Calculated properties

According to PET-OMAD-S (machine-learned potential), ZrSi2O6 in C222, orthorhombic has a conventional cell volume of 308.1 Å³, a number of atoms in the cell of 18 and a volume per atom of 17.12 Å³.

At the DFT-PBEsol level, Mg2Zn5Ge4TeO18 in P3 shows a conventional cell volume (Z = 1) of 304.8 Å³ and a volume per atom of 10.16 Å³.

According to r²SCAN+D3(BJ), BaAg3Ga in I4mm, tetragonal has a conventional cell volume of 235.4 Å³ and a number of atoms in the cell of 10.

At the vdW-DF3-opt2 level, Th3P4-type La3S4 shows a conventional cell volume of 652.4 Å³ and a number of formula units Z of 4.

According to r²SCAN0, PtSi15O32 in C2/m, monoclinic has a conventional cell volume of 755.5 Å³ and a number of formula units Z of 2.

According to PET-OMat-S (machine-learned potential), NbCoSn in F-43m has a conventional cell volume (Z = 4) of 213.3 Å³ and a volume per atom of 17.77 Å³.

According to DFT-PBEsol, NaCl-type InAs has a conventional cell volume of 180.8 Å³ and a number of formula units Z of 4.

At the DFT-r2SCAN level, KBeHCl2 in Pnma, orthorhombic shows a conventional cell volume (Z = 4) of 464.2 Å³.